Simulation summary

Task: estimate the r²SCAN result for CaMgCuGe2 [I-4m2].
Answer: formation energy from the elements -0.44 eV per atom

Task: estimate the r²SCAN result for Be4AlC2HS [P63mc].
Answer: formation energy from the elements -0.33 eV per atom

Q: What does PET-MAD-S 1.6 (machine-learned potential) give for Cu<sub>2</sub>InAlS<sub>4</sub> [#82]?
A: The formation energy from the elements is -0.82 eV per atom.

Q: What does HSE give for Y<sub>6</sub>Rh<sub>2</sub>Al<sub>5</sub>GaGe<sub>4</sub> [#38]?
A: The formation energy from the elements is -1.02 eV per atom.